Formula, Symmetry, Theory, Resistivity times mean free path along worst axis [×10⁻¹⁶ Ω m²]
La4GaSnO, Cmcm, r²SCAN, 38.6
Fr3TlAs, Cmcm, r2SCAN+rVV10, 86.3
Sr2RhPt3As4, P-4m2, r²SCAN, 51.5
La3Ru2, R-3c, r²SCAN, 36.5
TaNi6Zn5, Cmmm, r²SCAN, 48.5
BaSrMg2, P4/mmm, r²SCAN, 19.4
Mg7In5, C2/m, r²SCAN, 14.3
Ca2Zn4AlGe3, P-4m2, r²SCAN, 163